Simulation summary

Formula  Space group  Theory  Single-layer total magnetization [μB per formula unit]  Monolayer thickness between outermost atomic centers [Å]  Basal spacing of the crystal [Å]  Shortest interatomic distance between layers [Å]
C<sub>4</sub>H<sub>6</sub>CuN<sub>8</sub>  P2<sub>1</sub>/c  r2SCAN+rVV10  1  4.93  6.29  2.18